compound & space group & method & remark & result \\
\hline
In₂GeSTe₂ & P3m1, #156 & LDA & doubtful: it relaxed to a cell whose proportions differ from the given one's by over 8% & unit cell volume 147.9 Å³; number of formula units Z 1 \\
BiIn & P6₃/mmc, #194 & PBE+D3(BJ) & - & unit cell volume 120.8 Å³; number of atoms in the cell 4 \\